We ran HSE06+SOC on p-type carriers in ZnC₈O₄F₄·4H₂O in P1̄ (remark: The holes are so heavy that they may hop rather than move in bands, which the calculation assumes) and found that its maximum PF/τ at 300 K is 4.0 ×10¹⁰ W/(m K² s), its maximum PF/τ at 600 K is 3.1 ×10¹⁰ W/(m K² s) and its maximum PF/τ at 900 K is 2.4 ×10¹⁰ W/(m K² s). When Cs₂BrClF₈ in Immm is calculated with DFT-r2SCAN, the electron effective mass along c is 9.5 mₑ, the electron effective mass along b is 23 mₑ and the conduction-band effective mass along a is 29 mₑ. When Ca3CoNb2O9 in P21/c is calculated with r2SCAN+U, the magnetic moment is 0.00 μB per atom. We ran TM on FeSi in P6/mmm (in the FeGe lattice) and found that its DOS within ~0.2 eV of E_F is 0.630 states/eV per atom, its spin polarisation near the Fermi level is -45.67 % and its maximum site-projected spin moment is 1.438 μ_B.